First-principles data

| formula | space group | functional | result |
|---|---|---|---|
| spinel CuCr2Se4 | - | DFT (r2SCAN) | interband ε2 at 3 eV 8.6; interband ε2 at 5 eV 8.5 |
| ErPdAl | P-62m | DFT (r2SCAN) | interband ε2 at 3 eV 13; interband ε2 at 5 eV 6.6 |
| Y6S5 | C2/m, no. 12 | DFT (r2SCAN) | interband ε2 at 3 eV 3.5; interband ε2 at 5 eV 2.6 |
| ScFe3C | Pm-3m, no. 221 | DFT (r2SCAN) | interband ε2 at 0.5 eV 69; interband ε2 at 0.75 eV 27; interband ε2 at 1 eV 18; interband ε2 at 1.25 eV 17; interband ε2 at 1.5 eV 15; interband ε2 at 2 eV 15 |
| Mg4Pt5In | P4/mmm | DFT (r2SCAN) | interband ε2 at 0.5 eV 64; interband ε2 at 0.75 eV 25; interband ε2 at 1 eV 22; interband ε2 at 1.25 eV 20; interband ε2 at 1.5 eV 18; interband ε2 at 2 eV 14 |
| ZrCo4Ni | F-43m, no. 216 | DFT (r2SCAN) | interband ε2 at 3 eV 15; interband ε2 at 5 eV 9.1 |
| Sc4CoIn3 | P4/mmm, no. 123 | DFT (r2SCAN) | interband ε2 at 3 eV 15; interband ε2 at 5 eV 9.4 |
| Hf2IrZn | P21/m | DFT (r2SCAN) | interband ε2 at 3 eV 13; interband ε2 at 5 eV 11 |
| RhPd2Cu | P4/mmm, no. 123 | DFT (r2SCAN) | interband ε2 at 3 eV 12; interband ε2 at 5 eV 5.0 |
| BaCu5Ga2 | Immm, no. 71 | DFT (r2SCAN) | interband ε2 at 3 eV 7.2; interband ε2 at 5 eV 6.8 |
| CaMg2Zn | Cmcm, no. 63 | DFT (r2SCAN) | interband ε2 at 0.5 eV 76; interband ε2 at 0.75 eV 66; interband ε2 at 1 eV 43; interband ε2 at 1.25 eV 26; interband ε2 at 1.5 eV 14; interband ε2 at 2 eV 9.0 |
| HfRhAl | Pnma, no. 62 | DFT (r2SCAN) | interband ε2 at 3 eV 15; interband ε2 at 5 eV 7.1 |